We ran HSE on LiBi2OsO6 (R3) and found that its total magnetic moment per atom is 0.00 μB/atom. When NaCrVF6 (P312) is calculated with r2SCAN+U, the total magnetic moment per atom is 0.00 μB/atom. We ran r²SCAN on Zr4C3O (R-3m) and found that its total magnetic moment per atom is 0.00 μB/atom. We ran r²SCAN on YTiGe (P4/nmm) and found that its total magnetic moment per atom is 0.16 μB/atom. We ran r²SCAN on SrHf(BO3)2 (R-3c) and found that its total magnetic moment per atom is 0.00 μB/atom. When Ga2ZrI6 (R-3) is calculated with r2SCAN+rVV10, the total magnetic moment per atom is 0.00 μB/atom. We ran GGA-PBE on CaNi2B (P6222) and found that its total magnetic moment per atom is 0.00 μB/atom. We ran GGA-PBE on SrCu2As2 (I4/mmm) and found that its total magnetic moment per atom is 0.00 μB/atom. We ran r2SCAN+rVV10 on CsCrI3 (Pnnm) and found that its total magnetic moment per atom is 0.00 μB/atom. We ran r2SCAN+rVV10 on Pd3PbBi (P-6m2) and found that its total magnetic moment per atom is 0.00 μB/atom. When Tl2InGaSe4 (I-42m) is calculated with r2SCAN+rVV10, the total magnetic moment per atom is 0.00 μB/atom. We ran r²SCAN on LiAl(PO4)(OH) (P-1) and found that its total magnetic moment per atom is 0.00 μB/atom. When SrIBr (P4/nmm) is calculated with HSEsol, the total magnetic moment per atom is 0.00 μB/atom. We ran r2SCAN+rVV10 on LiF·3H2O (P6322) and found that its total magnetic moment per atom is 0.00 μB/atom. When SrPd2Ag4 (I4/mmm) is calculated with r²SCAN, the total magnetic moment per atom is 0.00 μB/atom. When TaMoB2 (Amm2) is calculated with r²SCAN, the total magnetic moment per atom is 0.00 μB/atom. We ran GGA-PBE on Cr2PtGe (P4/mmm) and found that its total magnetic moment per atom is 0.00 μB/atom. When LiAlS2 (I-42d) is calculated with GGA-PBE, the total magnetic moment per atom is 0.00 μB/atom. We ran r²SCAN on Sm3Tl5 (Cmcm) (remark: 4f moments left out) and found that its total magnetic moment per atom is 0.00 μB/atom. We ran r²SCAN on HoRh3C (Pm-3m) (remark: 4f moments left out) and found that its total magnetic moment per atom is 0.00 μB/atom. When RbNaCuI3 (Cmcm) is calculated with r2SCAN+rVV10, the total magnetic moment per atom is 0.00 μB/atom. When RhTe3 (Pnnm) is calculated with GGA-PBEsol, the total magnetic moment per atom is 0.00 μB/atom. When cubic Sr2MgWO6 is calculated with r2SCAN+rVV10, the total magnetic moment per atom is 0.00 μB/atom. When AuIn (P63/mmc) is calculated with r²SCAN, the total magnetic moment per atom is 0.00 μB/atom.